Calculated properties

Task: estimate the r2SCAN meta-GGA result for In₇Ba₆O₁₆ (I4̄3d).
Answer: conventional cell volume (Z = 4) 2642 Å³

Q: What does vdW-DF-cx give for KBaP (F-43m)?
A: The conventional cell volume is 431.8 Å³ and the number of formula units Z is 4.

Q: What does DFT (PBEsol) give for C₃Si₃N₈ (R3̄m)?
A: The cell volume V (hexagonal axes, 42 atoms) is 284.1 Å³.

Q: What does r2SCAN meta-GGA give for AlCsH₂ (Cmcm)?
A: The cell volume V (Z = 4) is 381.9 Å³.

Task: estimate the RPBE result for BaHCl (P6₃/mmc) (remark: doubtful: it relaxed to a cell whose proportions differ from the given one's by over 8%).
Answer: unit-cell volume (Z = 2) 155.0 Å³

Q: What does r2SCAN meta-GGA give for Pd3Ag2CuSn2 (Pmm2)?
A: The conventional cell volume (8 atoms) is 132.0 Å³ and the volume per atom is 16.50 Å³.

Task: estimate the r2SCAN+rVV10 result for KMgPuCl6 (P-31c).
Answer: cell volume (Z = 2) 524.2 Å³

Task: estimate the PET-MAD-S 1.6 (machine-learned potential) result for Si2Se3O (C2).
Answer: cell volume V 287.0 Å³, number of atoms in the cell 12 and volume per atom 23.92 Å³

Q: What does EAM (force field) give for Ni₃Mo (P6₃/mmc)?
A: The unit-cell volume is 95.22 Å³ and the number of atoms in the cell is 8.

Task: estimate the DFT (PBE) result for CoIrGeSi (P2₁).
Answer: unit-cell volume (Z = 2) 104.5 Å³ and volume per atom 13.06 Å³

Q: What does revPBE+D3 give for C14 HfAl2 (P63/mmc)?
A: The volume of the unit cell is 199.1 Å³ and the number of atoms in the cell is 12.

Task: estimate the r2SCAN meta-GGA result for InZnBa₂ (P4/mmm).
Answer: volume of the unit cell 147.4 Å³ and number of atoms in the cell 4

Q: What does DFT (PBE) give for InAlN2 (P3m1)?
A: The cell volume V is 53.12 Å³ and the number of atoms in the cell is 4.

Q: What does rVV10 give for PbZnS2 (P-6m2)?
A: The cell volume (Z = 2) is 226.4 Å³ and the volume per atom is 28.30 Å³.

Q: What does r2SCAN meta-GGA give for α-MgH₂?
A: The conventional cell volume is 59.78 Å³ and the number of atoms in the cell is 6.

Q: What does SevenNet-l3i5 (machine-learned potential) give for AuRbO₂ (Cmcm)?
A: The conventional cell volume is 365.6 Å³ and the number of atoms in the cell is 16.

Q: What does DFT (PBEsol) give for BiCsS₂ (R3m)?
A: The cell volume V (hexagonal axes, Z = 3) is 355.7 Å³.

Q: What does DFT (PBEsol) give for Sn4As3 (R-3m)?
A: The cell volume V (hexagonal axes) is 518.0 Å³ and the number of atoms in the cell is 21.

Q: What does MS2 give for Pt₂B (P6₃/mmc)?
A: The unit cell volume (6 atoms) is 74.82 Å³.

Q: What does PBE+D3(BJ) give for 3R-MoSSe (R3m)?
A: The volume of the conventional unit cell (hexagonal axes) is 164.8 Å³, the number of atoms in the cell is 9 and the volume per atom is 18.31 Å³.

Task: estimate the PET-OMAD-S+D3(BJ) (machine-learned potential) result for BaSeBr (Immm).
Answer: volume of the conventional unit cell 401.1 Å³ and number of atoms in the cell 12

Task: estimate the DFT (PBEsol) result for WAs₂ (Cmc2₁).
Answer: volume of the unit cell 201.7 Å³, number of formula units Z 4 and volume per atom 16.81 Å³

Q: What does DFT (PBEsol) give for rutile SnO2 (P42/mnm)?
A: The conventional cell volume (Z = 2) is 73.08 Å³ and the volume per atom is 12.18 Å³.

Q: What does DFT (PBEsol) give for rock-salt LiCl?
A: The cell volume V (8 atoms) is 129.8 Å³ and the volume per atom is 16.23 Å³.